First-principles data

Formula; Space group; Case; experiment; Functional; Remark; Result
elemental ruthenium (Ru); Fmm2; -; "Ru (A3, P63/mmc): Sommerfeld coefficient 2.8 mJ/(mol K²); Ru (P63/mmc): cohesive energy 155.5 kcal/mol (enthalpy of sublimation); Ru (hcp, P63/mmc): density 12.36 g/cm³ (293 K, X-ray diffraction)"; r2SCAN; -; "E_hull 116 meV per atom; cohesive energy per atom 6.18 eV/atom; DOS at the Fermi level 0.73 per eV per atom; bare Sommerfeld coefficient 1.72 mJ/(mol K²); ρ_calc 12.3 g/cm³"
GaMoO4; I41md; -; -; r2SCAN+U; -; "phonon entropy at 50 K 3.6 J/(mol K); phonon entropy at 100 K 18.6 J/(mol K); phonon entropy at 200 K 60.6 J/(mol K); phonon entropy at 298 K 99.6 J/(mol K); phonon entropy at 600 K 187.2 J/(mol K); phonon entropy at 1000 K 259.2 J/(mol K)"
Cs2Pb2O3; I213; -; -; r2SCAN+rVV10; -; "heat capacity at constant volume (50 K) 74.2 J/(mol K); heat capacity at constant volume (100 K) 117.6 J/(mol K); heat capacity at constant volume (200 K) 147.7 J/(mol K); heat capacity at constant volume (298 K) 159.6 J/(mol K); heat capacity at constant volume (600 K) 170.1 J/(mol K); heat capacity at constant volume (1000 K) 172.9 J/(mol K)"
OSc₂Se₂; C2/m; -; -; r2SCAN; -; "heat capacity at constant volume (50 K) 27.0 J/(mol K); heat capacity at constant volume (100 K) 65.0 J/(mol K); heat capacity at constant volume (200 K) 98.0 J/(mol K); heat capacity at constant volume (298 K) 110.5 J/(mol K); heat capacity at constant volume (600 K) 120.5 J/(mol K); heat capacity at constant volume (1000 K) 123.0 J/(mol K)"
Sr8NiCu2; C2/m; -; -; r2SCAN+rVV10; -; "E_hull 92 meV per atom; cohesive energy per atom 2.54 eV/atom; DOS at the Fermi level 0.60 per eV per atom; bare Sommerfeld coefficient 15.5 mJ/(mol K²); ρ_calc 3.20 g/cm³"
InTe₆Ti₃; P2₁/m; -; -; r2SCAN+rVV10; -; "E_hull 88 meV per atom; cohesive energy per atom 3.93 eV/atom; DOS at the Fermi level 0.39 per eV per atom; bare Sommerfeld coefficient 9.3 mJ/(mol K²); ρ_calc 6.25 g/cm³; formation energy per atom including spin-orbit coupling -0.682 eV/atom"
MgRh4Zn3; R-3m; -; -; r2SCAN; -; "E_hull 1 meV per atom; cohesive energy per atom 3.93 eV/atom; DOS at the Fermi level 0.50 per eV per atom; bare Sommerfeld coefficient 9.44 mJ/(mol K²); ρ_calc 9.64 g/cm³"
Al₂Se₄Sr; Cccm; -; -; r2SCAN+rVV10; -; "heat capacity at constant volume (50 K) 58.1 J/(mol K); heat capacity at constant volume (100 K) 106.4 J/(mol K); heat capacity at constant volume (200 K) 146.3 J/(mol K); heat capacity at constant volume (298 K) 160.3 J/(mol K); heat capacity at constant volume (600 K) 170.8 J/(mol K); heat capacity at constant volume (1000 K) 172.9 J/(mol K)"
Zr2Pt2In; P4/mbm; -; -; r2SCAN; -; "E_hull 14 meV per atom; cohesive energy per atom 6.08 eV/atom; DOS at the Fermi level 0.44 per eV per atom; bare Sommerfeld coefficient 5.15 mJ/(mol K²); ρ_calc 11.7 g/cm³; formation energy per atom including spin-orbit coupling -1.040 eV/atom"
calcium pernitride (CaN2); I4/mmm; -; -; r2SCAN; -; "softest optical mode frequency at q = 0 (negative if unstable) 282.4 cm-1; αV/3 (300 K) 17.64 ×10⁻⁶ K⁻¹; basal-plane linear expansion coefficient α⊥ at 300 K 21.82 ×10⁻⁶ K⁻¹; linear thermal expansion coefficient parallel to the c axis at 300 K 9.281 ×10⁻⁶ K⁻¹; average Grüneisen parameter at 300 K 1.803; Cp(300 K) 61.32 J/(mol K)"
InTi₇; Cmmm; at 3 GPa; -; PBEsol+DMFT; -; Sommerfeld coefficient γ 33.064 mJ/(mol K²)
CaCu₂Ge₂Sc; P3̄m1; -; -; r2SCAN; -; "E_hull 0.0 meV per atom; cohesive energy per atom 4.23 eV/atom; DOS at the Fermi level 0.46 per eV per atom; bare Sommerfeld coefficient 6.48 mJ/(mol K²); ρ_calc 5.44 g/cm³"
triclinic perovskite bismuth nickel oxide (BiNiO3); -; -; -; r2SCAN+U; -; "phonon entropy at 50 K 9.0 J/(mol K); phonon entropy at 100 K 29.5 J/(mol K); phonon entropy at 200 K 73.0 J/(mol K); phonon entropy at 298 K 110.5 J/(mol K); phonon entropy at 600 K 188.0 J/(mol K); phonon entropy at 1000 K 249.5 J/(mol K)"
Ni₃Ti₂Zr₃; P6₃/mcm; -; -; r2SCAN; -; "E_hull 24 meV per atom; cohesive energy per atom 5.37 eV/atom; DOS at the Fermi level 1.02 per eV per atom; bare Sommerfeld coefficient 19.12 mJ/(mol K²); ρ_calc 6.84 g/cm³"
B₄MoTi₃; Pm; -; -; r2SCAN; -; "E_hull 0.0 meV per atom; cohesive energy per atom 6.44 eV/atom; DOS at the Fermi level 0.39 per eV per atom; bare Sommerfeld coefficient 7.44 mJ/(mol K²); ρ_calc 5.64 g/cm³"
Bi₂Sb₃Sc₆Te; C2/m; -; -; r2SCAN+rVV10; -; "E_hull 7 meV per atom; cohesive energy per atom 4.53 eV/atom; DOS at the Fermi level 0.24 per eV per atom; bare Sommerfeld coefficient 6.8 mJ/(mol K²); ρ_calc 6.36 g/cm³; formation energy per atom including spin-orbit coupling -1.083 eV/atom"
La4IrO7; C2/m; -; -; r2SCAN; -; "E_hull 60 meV per atom; cohesive energy per atom 6.71 eV/atom; DOS at the Fermi level 0.17 per eV per atom; bare Sommerfeld coefficient 4.8 mJ/(mol K²); ρ_calc 7.66 g/cm³; formation energy per atom including spin-orbit coupling -3.149 eV/atom"
a-Si₀.₆Y₀.₄Ox; -; -; -; r2SCAN+rVV10; a learned potential made the glass; "phonon contribution to the entropy at 300 K 2.02 k_B per atom; zero-point energy 88.1 meV per atom"
indium monobismuthide (InBi); P4/nmm; -; -; r2SCAN+rVV10; -; "heat capacity at constant volume (50 K) 34.2 J/(mol K); heat capacity at constant volume (100 K) 44.8 J/(mol K); heat capacity at constant volume (200 K) 48.4 J/(mol K); heat capacity at constant volume (298 K) 49.2 J/(mol K); heat capacity at constant volume (600 K) 49.8 J/(mol K); heat capacity at constant volume (1000 K) 49.8 J/(mol K)"
Mg3BiN; Pm-3m; -; -; r2SCAN; -; "phonon entropy at 50 K 11.0 J/(mol K); phonon entropy at 100 K 38.5 J/(mol K); phonon entropy at 200 K 92.5 J/(mol K); phonon entropy at 298 K 133.5 J/(mol K); phonon entropy at 600 K 215.0 J/(mol K); phonon entropy at 1000 K 277.5 J/(mol K)"
MnRh₂Zr; Fm3̄m; -; -; r2SCAN; -; "E_hull 0.0 meV per atom; cohesive energy per atom 5.72 eV/atom; DOS at the Fermi level 0.29 per eV per atom; bare Sommerfeld coefficient 2.72 mJ/(mol K²); ρ_calc 9.20 g/cm³"
NiTa₇; I4/mmm; on the lattice of V7Ni; -; PBEsol+DMFT; -; Sommerfeld coefficient γ 11.328 mJ/(mol K²)
Hf₅Ir₆Sc; Immm; -; -; r2SCAN; -; "E_hull 72 meV per atom; cohesive energy per atom 7.54 eV/atom; DOS at the Fermi level 0.67 per eV per atom; bare Sommerfeld coefficient 18.8 mJ/(mol K²); ρ_calc 16.8 g/cm³; formation energy per atom including spin-orbit coupling -0.993 eV/atom"
PRhS₄; P1̄; -; -; r2SCAN+rVV10; -; "phonon entropy at 50 K 15.0 J/(mol K); phonon entropy at 100 K 43.8 J/(mol K); phonon entropy at 200 K 103.2 J/(mol K); phonon entropy at 298 K 150.6 J/(mol K); phonon entropy at 600 K 245.4 J/(mol K); phonon entropy at 1000 K 319.8 J/(mol K)"